First-principles data

Task: estimate the r²SCAN result for F6HgPt (space group No. 166).
Answer: magnetic moment 0.00 μB/formula unit

Task: estimate the r2SCAN+D4 result for TaTe4Zr (space group No. 164).
Answer: magnetic moment per formula unit 0.00 μB

Task: estimate the r²SCAN result for KMgO8 (space group No. 120).
Answer: total magnetization per formula unit 1.0 μB

Q: What does r²SCAN give for NbNi2 (space group Fd-3m)?
A: The total spin moment per formula unit is 1.40 μB.